Simulation summary

| crystal | space group | case | functional | result |
|---|---|---|---|---|
| rhombohedral Pt₅Pd₃ | R3̄m | neutral Pt-site vacancy (site 1 of 3), 32-atom simulation cell | WC | DOS within ~0.4 eV of E_F 1.607 states/eV per atom |
| rhombohedral Sn₂Si₆C₇Ge | R3m | - | vdW-DF2 | DOS within ~0.4 eV of E_F 0.094 states/eV per atom |
| orthorhombic La₂Cu | Pnnm | - | PBEsol | DOS within ~0.4 eV of E_F 1.447 states/eV per atom; highest Gamma-point phonon wavenumber of the calculated cell 146.8 1/cm; free-carrier plasma energy averaged over all directions 2.995 eV; direction-averaged ρλ 16.04 10⁻¹⁶ Ω m² |
| full-Heusler MnCo₂Sn | - | substitutional In on the Mn site, substituted fraction x = 1/8 | r²SCAN | DOS within ~0.4 eV of E_F 0.540 states/eV per atom; spin polarization near the Fermi level -5.60 %; total spin magnetic moment of the cell 38.61 μ_B; maximum atom-resolved spin moment 3.549 μ_B |
| TiSn3S5Te3 | P3m1 | - | mBEEF | DOS within ~0.4 eV of E_F 0.323 states/eV per atom |
| monoclinic Fe₅Co₃Ni₆ | Cm | - | PBEsol | DOS within ~0.4 eV of E_F 1.100 states/eV per atom; spin polarization near the Fermi level -39.09 %; maximum atom-resolved spin moment 2.595 μ_B |
| monoclinic C₄H₁₂AuN₂O₆ | C2/c | same cell size and shape as C₄H₁₂CuN₂O₆ | vdW-DF-C09 | DOS within ~0.4 eV of E_F 0.110 states/eV per atom |
| monoclinic MnFePt₂Ni₈ | C2/m | - | HSE06 | DOS within ~0.4 eV of E_F 0.237 states/eV per atom; spin polarization near the Fermi level -15.19 %; maximum atom-resolved spin moment 4.144 μ_B; ΔE_mix vs. Cmmm MnPtNi₄ and Cmmm FePtNi₄ -11.07 meV per atom |